First-principles data

triclinic IrRu2V (P1)
functional: DFT (r2SCAN)
ΔE_f: -0.31 eV atom⁻¹

R3c LiTaO3(11-20) on P42/mnm MnO2(100)
functional: r2SCAN+rVV10 with HSE06 band edges
E_v(LiTaO3) - E_v(MnO2): -1.15 eV
E_c(LiTaO3) - E_c(MnO2): 2.31 eV

triclinic AgCu3In4Te8 (P1), (-211) facet, terminated by 2 Te over AgCu3In4Te4, from the bulk band edges
functional: r2SCAN+rVV10
conduction band minimum below the vacuum level: 4.40 eV

monoclinic AsLa6Se5 (C2/m)
functional: r2SCAN+rVV10
unscreened Drude ħω_p: 4.75 eV
unscreened plasma energy (minimum over polarisation directions): 4.61 eV
lowest volume plasmon energy E_p: 11.39 eV
percentage of solar radiation absorbed by an opaque slab: 49 %
visible light transmittance of a 10 nm film: 74 %
width of the hyperbolic region: 0.00 eV

VSi2/CdTe(001) interface
functional: DFT (r2SCAN)
areal energy density of the interface: 1.62 J/m2

trigonal In2O8P2Sn (P-3)
functional: BEEF-vdW
cell volume per atom: 17.4 Å³ per atom

orthorhombic Na2O9P2U (Pna21), vacant O site (Va_O), site 4a at 0.22 0.53 0.25
functional: r2SCAN with HSE06 band edges
remark: further charges may be stable
E_ZPL (hole capture, initial charge 0): 2.95 eV
d_FC (hole capture, initial charge state 0): 0.56 eV
avg. phonon energy (h⁺ capture at q = 0): 101 meV
ΔE_b (classical, nonradiative hole capture, q = 0): 2.51 eV
E_em (radiative h⁺ capture, initial charge 0): 2.38 eV
PL band width W(300 K) for hole capture by the 0 state: 0.57 eV

triclinic Cu3Ge4Na2O12 (P-1)
functional: r2SCAN+U
number of electrons in occupied 2p states per O atom: 5.1
occupied O 2p band centre relative to the VBM: -2.96 eV

orthorhombic Ag3AlGa (Cmcm)
functional: DFT (r2SCAN)
calculated density: 8.29 g/cc

RhZnAl2 (I-4m2)
functional: DFT (r2SCAN)
real part of the relative permittivity at 633 nm: 1.8
ε″(633 nm): 15

Mg2Ni3Rh (R-3m)
functional: DFT (r2SCAN)
imaginary part of the interband dielectric function at 3 eV: 8.6
imaginary part of the interband dielectric function at 5 eV: 6.7

tetragonal BrCa2ClF2 (P4mm), at 300 K
functional: r2SCAN+rVV10
lattice thermal conductivity along the a axis: 4.3 W m-1 K-1
κ_L along b: 4.3 W m-1 K-1
c-axis lattice thermal conductivity: 1.6 W m-1 K-1

tetragonal BaIn2Te4 (P4/nbm), at 600 K
functional: r2SCAN+rVV10
lattice thermal conductivity along the a axis within a single 100 nm grain: 0.52 W m-1 K-1
b-axis lattice thermal conductivity of a single 100 nm grain: 0.52 W m-1 K-1
lattice contribution to the thermal conductivity along c within one grain of size 100 nm: 0.85 W m-1 K-1

LiRh3Ga2 (Cmmm)
functional: DFT (r2SCAN)
calculated density: 9.62 g/cc
energy above the convex hull of competing phases: 47 meV per atom
atomisation energy per atom: 4.57 eV atom⁻¹
N(E_F): 0.32 per eV per atom

BaIr2Zn2B (P4/mmm)
functional: DFT (r2SCAN)
nearest-neighbour Ir–B distance: 2.09 Å
nearest-neighbour Ir–Zn distance: 2.62 Å
nearest-neighbour Ba–B distance: 3.04 Å

double perovskite EuO6RuSr2
functional: DFT (r2SCAN)
effective electron mass in the b direction: 6.4 m_0
electron effective mass m_e* at 9° from a: 7.3 m_0
electron effective mass at 9° from the normal to the ab plane: 11 m_0

tetragonal AuFRaS (P4/nmm)
functional: MS-PBEl
m_e*: 0.27 m_0

orthorhombic CoCu2Ni3Sn2 (Fmmm)
functional: DFT (r2SCAN)
lowest ω_opt(Γ) (< 0 if imaginary): 72.36 cm-1

monoclinic Cl8K2NpPb (P2/m)
functional: r2SCAN+U
number of electrons in occupied 3p states per K atom: 6.0
occupied K 3p band centre relative to the VBM: -11.85 eV
number of electrons in occupied 6s states per Pb atom: 2.0
occupied Pb 6s band centre relative to the VBM: -6.15 eV
number of electrons in occupied 6p states per Pb atom: 1.1
number of electrons in occupied 6d states per Np atom: 2.1

C6H3N2SBr (P-1)
functional: r2SCAN+rVV10
band gap pressure coefficient: -94.7 meV/GPa
calculated band-gap deformation potential dE_g/d ln V: 1.13 eV
calculated derivative of the smallest direct gap with respect to ln V: 1.01 eV
incompressibility K: 11.9 GPa

monoclinic S3SbSc (P21/m)
functional: r2SCAN+rVV10 and r2SCAN
position of the strongest Raman peak: 249 cm-1
area percentage of the strongest Raman peak: 18
scattering efficiency of the strongest Raman line: 3800 ×10⁻⁹ per cm per sr
total Raman efficiency S_tot: 22000 ×10⁻⁹ per cm per sr
average electronic contribution to the dielectric constant: 8.15

tetragonal Nb3Si (I-4), at 600 K
functional: DFT (r2SCAN)
remark: metallic, and in good metals electrons carry most of the heat; the lattice part leaves out scattering by electrons, so may be too high
lattice thermal conductivity along the a axis: 2.9 W m-1 K-1
κ_L along b: 2.9 W m-1 K-1
c-axis lattice thermal conductivity: 4.3 W m-1 K-1

orthorhombic MgMoO6Te (P21212), antisite Mg on the Te sublattice (Mg_Te), in the growth that favours it most
functional: r2SCAN+rVV10 with HSE06 band edges
remark: further charges may be stable
defect formation energy ΔH_D,q (q = 0, E_F = E_V): 4.19 eV
defect formation energy ΔH_D,q (q = -1, E_F = E_V): 5.37 eV
defect formation energy ΔH_D,q (q = -2, E_F = E_V): 7.38 eV

Ga2Te2Se (Cc)
functional: r2SCAN+rVV10 shifted to the HSE06 gap
calculated energy difference ΔE (absorption onset minus band gap): 0.13 eV
energy at which direct absorption first reaches 10 per micrometre: 2.34 eV
coefficient of direct absorption for 589 nm light: 5.1 per μm
limiting efficiency of a 0.5-micrometre-thick solar cell based on the direct absorption spectrum: 27.8 %